Simulation summary

- MoFeSi (space group Pnma): DFT-PBEsol net magnetic moment 0.00 μB per atom
- W2MoSe4Te2 (space group P3m1): HSE06+D3(BJ) (remark: doubtful: it includes the strain energy of another functional's geometry) formation energy -0.47 eV per atom
- TlAg2CeBr6 (space group R3): DFT-HSE06 sizes of the largest moments within atomic spheres (Ce) 0.99 μB
- BaScO2F (space group P4/mmm): DFT-r2SCAN (remark: without LO-TO splitting) highest zone-center phonon frequency 500 cm⁻¹